According to PET-OMAD-S (machine-learned potential), CuPtCo2O4 [P2/m] has a unit cell volume of 78.59 Å³ and a number of atoms in the cell of 8.
At the PET-OMAD-S (machine-learned potential) level, Ta3W2Ru [P4/mmm] shows a unit cell volume (6 atoms) of 97.18 Å³.
At the r2SCAN+SOC level, C1 Hf1 Ti1 [#31] shows a unit cell volume of 88.37 Å³ and a number of atoms in the cell of 6.
According to DFT-r2SCAN, Ag2In3 [C2/m] has a unit cell volume of 218.5 Å³ and a number of atoms in the cell of 10.